First-principles data

## TiNbP (space group Pnma, No. 62)
r2SCAN results
plasma frequency along the a axis: 2.8 eV
plasma frequency along the b axis: 2.6 eV
plasma frequency ω$_{p}$ along c: 2.9 eV

## YRh$_{2}$Si (space group P6$_{3}$/mmc, No. 194)
r2SCAN results
unscreened plasma frequency: 3.1 eV
Fermi-surface rms of the electron group velocity: 0.49 ×10⁶ m/s
spin-summed Fermi-level DOS: 0.27 per eV per atom
λ$_{ep}$: 0.30
transport electron-phonon coupling constant: 0.32
phonon energy at 50% of the integrated transport EPC strength λ$_{tr}$: 15 meV

## Sc$_{2}$Ga$_{2}$Te (space group R$\bar{3}$m, No. 166)
r2SCAN results
unscreened plasma frequency: 2.4 eV
Fermi-surface rms of the electron group velocity: 0.54 ×10⁶ m/s
spin-summed Fermi-level DOS: 0.16 per eV per atom
λ$_{ep}$: 0.11
transport electron-phonon coupling constant: 0.12
phonon energy at 50% of the integrated transport EPC strength λ$_{tr}$: 23 meV

## Mg$_{2}$Pt (space group I4/mcm, No. 140)
PBEsol + SOC results
unscreened plasma frequency: 4.6 eV
Fermi-surface rms of the electron group velocity: 0.70 ×10⁶ m/s
spin-summed Fermi-level DOS: 0.31 per eV per atom
λ$_{ep}$: 0.18
transport electron-phonon coupling constant: 0.18
phonon energy at 50% of the integrated transport EPC strength λ$_{tr}$: 16 meV

## CaCu5-type YCu5 (space group P6/mmm)
r2SCAN results
unscreened plasma frequency: 6.1 eV
Fermi-surface rms of the electron group velocity: 0.71 ×10⁶ m/s
logarithmic average phonon frequency ω$_{log}$: 14 meV
root-mean-square phonon energy ħω_2 weighted by electron–phonon coupling: 17 meV
λ⟨(ħω)²⟩: 68 meV²
phonon energy at 50% of the integrated e-ph coupling strength λ: 14 meV

## Ca$_{2}$NiPt$_{2}$ (space group Immm, No. 71)
r2SCAN results
unscreened plasma frequency: 3.5 eV
Fermi-surface rms of the electron group velocity: 0.47 ×10⁶ m/s
logarithmic average phonon frequency ω$_{log}$: 13 meV
root-mean-square phonon energy ħω_2 weighted by electron–phonon coupling: 16 meV
λ⟨(ħω)²⟩: 44 meV²
phonon energy at 50% of the integrated e-ph coupling strength λ: 12 meV

## SrPtIn$_{6}$ (space group P4/mmm, No. 123)
PBEsol + SOC results
unscreened plasma frequency: 4.7 eV
Fermi-surface rms of the electron group velocity: 0.83 ×10⁶ m/s
spin-summed Fermi-level DOS: 0.31 per eV per atom
λ$_{ep}$: 0.39
transport electron-phonon coupling constant: 0.38
phonon energy at 50% of the integrated transport EPC strength λ$_{tr}$: 8.3 meV

## Ta4NiP (space group P4/mcc)
r2SCAN results
unscreened plasma frequency: 3.2 eV
Fermi-surface rms of the electron group velocity: 0.31 ×10⁶ m/s
logarithmic average phonon frequency ω$_{log}$: 17 meV
root-mean-square phonon energy ħω_2 weighted by electron–phonon coupling: 21 meV
λ⟨(ħω)²⟩: 220 meV²
phonon energy at 50% of the integrated e-ph coupling strength λ: 15 meV

## Mg$_{4}$AuIn$_{2}$ (space group I4/mmm, No. 139)
PBEsol + SOC results
unscreened plasma frequency: 6.6 eV
Fermi-surface rms of the electron group velocity: 1.06 ×10⁶ m/s
logarithmic average phonon frequency ω$_{log}$: 11 meV
root-mean-square phonon energy ħω_2 weighted by electron–phonon coupling: 16 meV
λ⟨(ħω)²⟩: 88 meV²
phonon energy at 50% of the integrated e-ph coupling strength λ: 10 meV

## LaIr$_{3}$B$_{2}$ (space group P6/mmm, No. 191)
r2SCAN results
plasma frequency along the a axis: 3.5 eV
plasma frequency ω$_{p}$ along c: 4.8 eV

## Mo3Sb7 (space group Im-3m)
r2SCAN results
unscreened plasma frequency: 2.4 eV
Fermi-surface rms of the electron group velocity: 0.24 ×10⁶ m/s
logarithmic average phonon frequency ω$_{log}$: 10 meV
root-mean-square phonon energy ħω_2 weighted by electron–phonon coupling: 14 meV
λ⟨(ħω)²⟩: 230 meV²
phonon energy at 50% of the integrated e-ph coupling strength λ: 11 meV

## Heusler LuCu$_{2}$In (space group Fm$\bar{3}$m, No. 225)
r2SCAN results
unscreened plasma frequency: 5.3 eV
Fermi-surface rms of the electron group velocity: 0.73 ×10⁶ m/s
spin-summed Fermi-level DOS: 0.35 per eV per atom
λ$_{ep}$: 0.32
transport electron-phonon coupling constant: 0.35
phonon energy at 50% of the integrated transport EPC strength λ$_{tr}$: 10 meV

## SrPd$_{2}$Si$_{2}$ (space group I4/mmm, No. 139)
r2SCAN results
unscreened plasma frequency: 5.4 eV
Fermi-surface rms of the electron group velocity: 0.62 ×10⁶ m/s
logarithmic average phonon frequency ω$_{log}$: 15 meV
root-mean-square phonon energy ħω_2 weighted by electron–phonon coupling: 21 meV
λ⟨(ħω)²⟩: 260 meV²
phonon energy at 50% of the integrated e-ph coupling strength λ: 13 meV

## IrSb (space group P6$_{3}$/mmc, No. 194)
r2SCAN results
plasma frequency along the a axis: 6.8 eV
plasma frequency ω$_{p}$ along c: 6.5 eV

## Sc$_{3}$Se$_{2}$S$_{2}$ (space group C2/m, No. 12)
r2SCAN results
unscreened plasma frequency: 3.1 eV
Fermi-surface rms of the electron group velocity: 0.53 ×10⁶ m/s
spin-summed Fermi-level DOS: 0.28 per eV per atom
λ$_{ep}$: 0.24
transport electron-phonon coupling constant: 0.30
phonon energy at 50% of the integrated transport EPC strength λ$_{tr}$: 24 meV

## CaPd2P2 (space group I4/mmm)
r2SCAN results
unscreened plasma frequency: 5.1 eV
Fermi-surface rms of the electron group velocity: 0.69 ×10⁶ m/s
logarithmic average phonon frequency ω$_{log}$: 15 meV
root-mean-square phonon energy ħω_2 weighted by electron–phonon coupling: 20 meV
λ⟨(ħω)²⟩: 200 meV²
phonon energy at 50% of the integrated e-ph coupling strength λ: 12 meV